Computed values

formula	space group	theory	result
In2Sn2O7	Fd-3m, no. 227	hybrid DFT (HSE06)	magnetic moment per formula unit 0.00 μB
Li5AgIn4Al2Te12	C2, no. 5	DFT (r2SCAN)	total magnetic moment 0.00 μB per formula unit
FeIr3	Pmm2, no. 25	DFT (r2SCAN)	total spin moment 0.00 μB per formula unit
Cu5InTe4	P1, no. 1	DFT (r2SCAN)	magnetic moment 0.00 μB per formula unit
Mn4N (tetramanganese nitride)	Pm-3m, no. 221	DFT (PBEsol)	net magnetic moment per formula unit 1.56 μB
CsIBr	I4/mmm	r²SCAN+rVV10	net moment per formula unit 0.00 μB
Ba2Pt2SiP	P21, no. 4	DFT (r2SCAN)	total magnetic moment 0.00 μB per formula unit
CoNi2	I4/mmm, no. 139	DFT (r2SCAN)	net magnetic moment 3.24 μB/formula unit